First-principles data

Crystal, Symmetry, Functional, Magnetic moment [μB per formula unit]
K2CaBeP2, Ibam, r2SCAN, 0.00
monoclinic BeLiBr3, C2/m, r2SCAN+rVV10, 0.00